DFT results

Calculations on La6Rh2IrTe3 (No. 12) with r²SCAN+rVV10 yield a bare intraband plasma frequency ħω_p of 3.40 eV, a minimum unscreened plasma energy over polarizations of 3.25 eV, a lowest volume plasmon energy E_p of 11.17 eV, a solar absorptance of an opaque sample of 60 %, a daylight transmittance of a 10 nm film of 34 % and a spectral width of the hyperbolic regime of 0.00 eV.
With r²SCAN, we obtain for BaZn2Ga3 (P6/mmm) a bare intraband plasma frequency ħω_p of 6.76 eV, a minimum unscreened plasma energy over polarizations of 6.55 eV, a lowest volume plasmon energy E_p of 11.98 eV, a LSPR quality factor −ε′/ε″ (λ = 633 nm) of 0.49, a solar absorptance of an opaque sample of 28 % and a daylight transmittance of a 10 nm film of 17 %.
Calculations on Pt3In2Sn (No. 63) with r²SCAN yield a bare intraband plasma frequency ħω_p of 6.43 eV, a minimum unscreened plasma energy over polarizations of 5.31 eV, a lowest volume plasmon energy E_p of 12.31 eV, a LSPR quality factor −ε′/ε″ (λ = 633 nm) of 0.64, a solar absorptance of an opaque sample of 35 % and a daylight transmittance of a 10 nm film of 38 %.
With r²SCAN, we obtain for CaYAuZn (P4mm) a bare intraband plasma frequency ħω_p of 4.29 eV, a minimum unscreened plasma energy over polarizations of 3.65 eV, a lowest volume plasmon energy E_p of 11.97 eV, a LSPR quality factor −ε′/ε″ (λ = 633 nm) of 0.77, a solar absorptance of an opaque sample of 36 % and a daylight transmittance of a 10 nm film of 45 %.
Calculations on ScPd4Au3 (No. 139) with r²SCAN yield a bare intraband plasma frequency ħω_p of 3.60 eV, a minimum unscreened plasma energy over polarizations of 3.50 eV, a LSPR quality factor −ε′/ε″ (λ = 633 nm) of 0.16, a solar absorptance of an opaque sample of 38 %, a daylight transmittance of a 10 nm film of 19 % and a spectral width of the hyperbolic regime of 0.00 eV.
Calculations on Zr4NiBi2 (No. 140) with r²SCAN yield a bare intraband plasma frequency ħω_p of 1.97 eV, a minimum unscreened plasma energy over polarizations of 1.89 eV, a lowest volume plasmon energy E_p of 16.69 eV, a solar absorptance of an opaque sample of 47 %, a daylight transmittance of a 10 nm film of 28 % and a spectral width of the hyperbolic regime of 0.00 eV.
With r²SCAN, we obtain for ZrRhCu (Imm2) a bare intraband plasma frequency ħω_p of 4.05 eV, a minimum unscreened plasma energy over polarizations of 3.45 eV, a lowest volume plasmon energy E_p of 11.94 eV, a solar absorptance of an opaque sample of 50 %, a daylight transmittance of a 10 nm film of 27 % and a spectral width of the hyperbolic regime of 0.00 eV.
Calculations on La2CoAl4Ge2 (No. 139) with r²SCAN yield a bare intraband plasma frequency ħω_p of 2.89 eV, a minimum unscreened plasma energy over polarizations of 1.25 eV, a lowest volume plasmon energy E_p of 14.72 eV, a solar absorptance of an opaque sample of 51 %, a daylight transmittance of a 10 nm film of 28 % and a spectral width of the hyperbolic regime of 0.14 eV.
With r²SCAN, we obtain for La2RhPd3Sn2 (P3m1) a bare intraband plasma frequency ħω_p of 4.63 eV, a minimum unscreened plasma energy over polarizations of 2.83 eV, a lowest volume plasmon energy E_p of 11.69 eV, a LSPR quality factor −ε′/ε″ (λ = 633 nm) of 0.10, a solar absorptance of an opaque sample of 44 % and a daylight transmittance of a 10 nm film of 41 %.
With r²SCAN, we obtain for Ba2LaAg3O6 (P4/mmm) a bare intraband plasma frequency ħω_p of 3.14 eV, a minimum unscreened plasma energy over polarizations of 0.31 eV, a lowest volume plasmon energy E_p of 1.80 eV, an interband threshold energy E_ib of 1.32 eV, a photon-energy span of the clear window above the plasmon of 0.00 eV and a solar absorptance of an opaque sample of 70 %.
Calculations on La3Rh2Ga9 (No. 71) with r²SCAN yield a bare intraband plasma frequency ħω_p of 2.68 eV, a minimum unscreened plasma energy over polarizations of 2.51 eV, a lowest volume plasmon energy E_p of 14.06 eV, a solar absorptance of an opaque sample of 43 %, a daylight transmittance of a 10 nm film of 17 % and a spectral width of the hyperbolic regime of 0.00 eV.
With r²SCAN, we obtain for Pt2Cu3 (C2/m) a bare intraband plasma frequency ħω_p of 5.09 eV, a minimum unscreened plasma energy over polarizations of 4.37 eV, a LSPR quality factor −ε′/ε″ (λ = 633 nm) of 0.45, a solar absorptance of an opaque sample of 34 %, a daylight transmittance of a 10 nm film of 22 % and a spectral width of the hyperbolic regime of 0.00 eV.